Calculated properties

r²SCAN+SOC run on RhCu3 [I4/mmm] finished: unit-cell volume = 97.22 Å³, number of atoms in the cell = 8
r²SCAN+rVV10 run on CsKP [P-3m1] finished: unit cell volume = 288.8 Å³, number of atoms in the cell = 6
PBEsol run on NiAs-type nickel(II) selenide finished: unit cell volume (4 atoms) = 58.92 Å³
AM05 run on Pt2PdGa [P4/mmm] finished: unit cell volume = 58.31 Å³, number of atoms in the cell = 4, volume per atom = 14.58 Å³
WC run on LaPt5 [P6/mmm] finished: cell volume = 110.6 Å³, number of atoms in the cell = 6, volume per atom = 18.44 Å³
HSE12 run on Ag2LaAs2 [P-3m1] finished: cell volume = 116.8 Å³, number of formula units Z = 1
PET-OMat-S (machine-learned potential) run on RuCo2NiSi8 [Cm] finished: conventional cell volume (Z = 2) = 326.5 Å³
r²SCAN+rVV10 run on RuIrTaSe6 [Pmn21] finished: unit cell volume = 1542 Å³, number of formula units Z = 8